Within rev-vdW-DF2, D022 TaAl3 in I4/mmm is found to have a unit-cell volume (Z = 2) of 126.2 Å³.

CaAg6Pb2 in P4/mmm was studied in GGA-PBEsol, where its unit cell volume equals 193.2 Å³ and its number of formula units Z equals 1.